DFT results

Compound  Symmetry  System  Functional  Remark  Result
RaIn₂Po₄  #97  -  r²SCAN+rVV10  -  hole mass (in the ab plane) 1.2 m_e; hole mass (along c) 0.11 m_e
CaZrAs₂  #160  -  DFT (r2SCAN)  -  colour CIELAB (L*) 62; colour CIELAB (a*) 10; colour CIELAB (b*) 0.00; colour CIELAB (C*) 10
MoSSe monolayer (S side down)/ZrSiSe interface  -  -  r²SCAN+rVV10  -  unrelaxed work of separation 0.297 J/m²; spacing 3.339 Å; work function of the contact 4.918 eV; change of vacuum level on adding the sheet -0.601 eV
MoCo₃  #59  -  DFT-LDA  -  density of states within about 0.2 eV of the Fermi level 1.057 states/eV per atom; spin polarisation near the Fermi level -10.15 %; largest spin moment on one atom 0.468 μB
Li₂AlO(BO₃)  #14  (0 0 1) surface, O-terminated, with B beneath, from the bulk band edges  DFT (r2SCAN)  -  surface electron affinity 1.02 eV
Ra₂SrSe₃  #164  Se vacancy, 2d (1/3, 2/3, z) with z = 0.85  hybrid DFT (HSE06)  further charges may be stable  transition level above valence band (+2/+1) 1.69 eV; transition level below conduction band (+2/+1) 1.27 eV; transition level above valence band (+1/0) 2.67 eV; transition level below conduction band (+1/0) 0.29 eV
Hf₃Pd₂Zn  #99  -  DFT (r2SCAN)  -  absorption of a small sphere in water (400 to 700 nm) 15 μm²/μm³; absorption of a small sphere in water (700 to 1350 nm) 5.4 μm²/μm³
Na₃LiTeO₅  #2  -  DFT (r2SCAN)  -  volume 11.7 Å³/atom
Mg4TaNbN6  Cm  +2.4% biaxial strain in the (100) plane, other dimensions held  DFT (PBEsol)  -  lowest optical phonon at the zone centre (negative if imaginary) 150.2 cm⁻¹; mean electronic relative permittivity 5.523; long-wavelength refractive index (mean over directions) 2.350
TiP₂ (titanium diphosphide)  #62  holes  r²SCAN + spin-orbit coupling  The undoped crystal's own electrons and holes change the coefficient by 10 μV/K or more up to 10²¹ per cm³ at 300 K, up to 10²¹ at 600 K and up to 10²¹ at 900 K, and the second set's often at heavier doping and lower temperature too. Those values, of which some even have their sign reversed, hang on the overlap, and on giving electrons and holes the same relaxation time. r2SCAN can close a real gap  Seebeck coefficient at 900 K (doping 1e+18 per cm³) -26 μV/K; Seebeck coefficient at 900 K (doping 1e+19 per cm³) -26 μV/K; Seebeck coefficient at 900 K (doping 1e+20 per cm³) -25 μV/K
AgAu₃S₂  #166  -  hybrid DFT (HSE06)  -  theoretical band gap 2.35 eV
Pd₆Au₂Si  #38  -  DFT (r2SCAN)  -  interband ε2 (3 eV) 10; interband ε2 (5 eV) 5.3
La4As2PTe  P2/m  -  r²SCAN+rVV10  -  shear modulus 41.8 GPa; Young's modulus 105 GPa; Poisson ratio 0.25; density 5.98 g/cm³; hydrostatic bulk modulus 71.2 GPa; universal anisotropy index 1.2
CmCl3  P63/m  +1.2% shear strain between [11-20] and [1-100]  DFT (r2SCAN)  -  lowest optical phonon at the zone centre (negative if imaginary) 63.83 cm⁻¹
V₂CuSb₃  #115  -  DFT (r2SCAN)  -  states at the Fermi level 0.23 per eV per atom
Mg3MnO4  I4/mmm  -  r²SCAN+U  -  largest atomic moment 4.16 μB; magnetisation 0.00 T; lead of parallel spins over the best other order -48 meV per magnetic atom
CsReCl₆  #166  -  DFT (r2SCAN)  -  spin polarisation near the Fermi level 100 %; largest spin moment on one atom 1.661 μB
β-C2S  #14  neutral O vacancy, Wyckoff 4e, x = 0.28, y = 0.51, z = 0.06, oxygen-rich growth conditions  DFT (r2SCAN)  -  unrelaxed formation energy 6.31 eV; change of net moment 0.0 μB
RhCu₈Zn₆  #148  -  DFT (r2SCAN)  -  width of hyperbolic range 0.00 eV; mean interband ε2 from 800 to 2500 nm 45
GaAlTeO₆  #102  -  DFT (r2SCAN)  -  formation energy -2.02 eV/atom
Ga5AlSb4As2  Cm  -  PET-OMat-S (machine-learned potential)  -  formation energy -0.19 eV/atom
LuₓBi₁₋ₓVO₄ (x = 0.9)  #88  random alloy  hybrid DFT (HSE06)  -  theoretical band gap with spin-orbit coupling 3.73 eV
GaAlSb2  P-4m2  -  r²SCAN + spin-orbit coupling  The undoped crystal's own electrons and holes change the coefficient by 10 μV/K or more up to 10¹⁸ per cm³ at 600 K and up to 10¹⁹ at 900 K, and the second set's often at heavier doping and lower temperature too. Those values hang on the gap, and on giving electrons and holes the same relaxation time. r2SCAN usually makes a gap too narrow. HSE06 gives these bands a gap of 0.86 eV  undoped Seebeck coefficient (a, 300 K) -407 μV/K; undoped Seebeck coefficient (a, 600 K) -224 μV/K; undoped Seebeck coefficient (a, 900 K) -167 μV/K; undoped Seebeck coefficient (c, 300 K) -427 μV/K; undoped Seebeck coefficient (c, 600 K) -214 μV/K; undoped Seebeck coefficient (c, 900 K) -142 μV/K
Cr₂Ru₅Rh₅  #47  periodic 1/1 multilayer  TASK  -  theoretical band gap 0.00 eV
C₂₂H₃₄Cu₂I₂O₄S₄  #12  H vacancy, chemical potentials from equilibrium with the compound's decomposition products, position 8j, (x, y, z) = (0.19, 0.2, 0.02)  r²SCAN+rVV10 with HSE06 band edges  -  formation energy with Fermi level at valence band top (charge 0) 1.54 eV; formation energy with Fermi level at valence band top (charge -1) 4.78 eV
Ca2AuGa  Amm2  -  DFT (r2SCAN)  -  reflectance (450 nm) 43 %; reflectance (550 nm) 58 %; reflectance (633 nm) 62 %; reflectance (650 nm) 64 %
Nb5Se4  I4/m  dilute Sr solute  DFT (r2SCAN)  it replaces Se; with a chemical potential of -1.76 eV for the replaced atom  heat of solution from its element 0.48 eV
Ba3CaPb2O6  P-3m1  -  r²SCAN shifted to the HSE06 gap  -  refractive index at 589 nm (across c) 2.20; refractive index at 589 nm (along c) 2.19
YAu₄GaAl₂  #166  -  DFT (r2SCAN)  -  permittivity at 633 nm (ε1) -5.4; permittivity at 633 nm (ε2) 25
CsSb2O4(PO4)  C2/m  -  DFT (r2SCAN)  -  bulk over shear modulus 1.71; longitudinal sound speed 5.73 km/s; transverse sound speed 3.29 km/s; mean sound speed 3.65 km/s; Debye temperature 429 K; minimum lattice thermal conductivity 1.1 W/(m K)
Zr2MoN2  P4/nmm  -  DFT (r2SCAN)  -  energy above competing phases 2 meV/atom; states at Fermi level 0.22 per eV per atom
Ni₂AgCuIn₂  #156  -1% equibiaxial strain in (112̄0)  SevenNet-l3i5 (machine-learned potential)  -  lowest optical phonon at the zone centre (negative if imaginary) 65.96 cm⁻¹